Q: What does r2SCAN+U give for AgNi2AuO4 (P-6m2)?
A: The occupation n_2p per O atom is 5.0 and the occupied O 2p band center relative to the Fermi level is -4.07 eV.

Task: estimate the DFT-PBEsol result for ordered Mg0.5Hg0.25Zn0.25Te (P3m1).
Answer: computed energy band gap 0.7 eV

Task: estimate the r2SCAN+rVV10 with HSE06 band edges result for antimony substituting for tin in herzenbergite (tin monosulfide) (in the growth that favours it most) (remark: further charges may be stable).
Answer: formation energy (E_F = E_g/2) 0.36 eV

Q: What does DFT-r2SCAN give for Zr8Ge2C3N3 (P-3m1)?
A: The E_f is -1.3 eV atom⁻¹.

Q: What does PBEsol+U+D3(BJ)+SOC give for ordered Mg0.25Zn0.75Se0.5Te0.5 (P3m1) (at 2 GPa)?
A: The lowest optical phonon frequency at Γ (imaginary shown as negative) is 18.75 cm^-1.

Q: What does DFT-r2SCAN give for MgAg2Au2Ga (Pmc2_1)?
A: The electronic density of states at the Fermi level N(E_F) is 0.27 per eV per atom.

Q: What does r2SCAN + SOC give for NiPt3Ga (Cmcm)?
A: The spin-only magnetisation is 0.20 T.

Q: What does r2SCAN+rVV10 give for a-Sb25Te75 (remark: a learned potential made the glass)?
A: The mass density ρ_m is 5.909 g/cm³, the elastic modulus is 20.890 GPa, the mean coordination number ⟨r⟩ is 2.567, the mean bond length ⟨d⟩ is 2.900 Å and the energy of formation ΔE_f is 0.041 eV atom⁻¹.

Q: What does DFT-PBEsol give for CaCdMn8As4 (P2/m) (remark: doubtful)?
A: The computed energy band gap is 0.0 eV.

Q: What does DFT-r2SCAN give for Ba7H12Br2 (P-6)?
A: The ⟨q_Bader⟩(Ba) is 1.45 e, the ⟨q_Bader⟩(H) is -0.71 e and the ⟨q_Bader⟩(Br) is -0.80 e.

Q: What does DFT-HSE06 give for Hg2Zn4S3Se3 (P3m1) (+2% uniaxial strain along [0001])?
A: The unit-cell parameter a is 4.024 Å, the c lattice constant is 20.28 Å, the mass per unit volume is 5.813 g/cm³, the mean nearest-neighbour distance is 2.429 Å, the shortest Zn–neighbor distance in the first coordination shell is 2.353 Å and the largest Zn–ligand distance in the first coordination shell is 2.485 Å.

Q: What does DFT-r2SCAN give for the 99Ru Mössbauer spectrum of Ca2RuIrO6 (C2/m)?
A: The isomer shift at Ru nuclei with respect to a metallic Ru absorber is -0.22 mm/s, the Ru quadrupole coupling constant is 0.91 mm/s, the electric field gradient V_zz at Ru is 11.7 ×10²¹ V/m² and the Ru-site field-gradient asymmetry parameter is 0.24.